Computed values

We ran r2SCAN on monoclinic W5Nb4 (No. 12) and found that its conventional cell volume is 300.7 Å³, its number of formula units Z is 2 and its volume per atom is 16.70 Å³. We ran PBEsol on cubic Li3Au (No. 225) (remark: doubtful) and found that its conventional cell volume (16 atoms) is 239.6 Å³. We ran PBEsol on monoclinic ZrMn3In6 (No. 6) and found that its conventional cell volume (10 atoms) is 191.5 Å³. When tetragonal FeCuAl (No. 129) is calculated with r2SCAN, the conventional cell volume (Z = 2) is 74.03 Å³. We ran LDA on bcc Ta and found that its conventional cell volume is 34.58 Å³ and its number of atoms in the cell is 2. We ran r2SCAN on tetragonal BaAlAu2Ga (No. 119) and found that its conventional cell volume (10 atoms) is 232.5 Å³. When Zn2GeSiSb3As (P1) is calculated with PBEsol, the conventional cell volume is 208.2 Å³, the number of atoms in the cell is 8 and the volume per atom is 26.03 Å³. We ran rVV10 on 1T-TiTe2 and found that its conventional cell volume is 83.90 Å³ and its number of formula units Z is 1.